Computed values

Task: estimate the r²SCAN with independent particles and HSE06's gap, at long wavelengths result for MnWO4 [P2/c] (gap: HSE06, wavelength: 193, thickness: 500).
Answer: static refractive index in the independent-particle approximation 2.25 and independent-particle birefringence Δn in the long-wavelength limit 0.193
As measured, MnWO4 (P2/c) has a refractive index of 2.24 (at 589 nm, mean index, averaged over directions) and a size of the birefringence of 0.13 (hübnerite, single crystal, at 589 nm).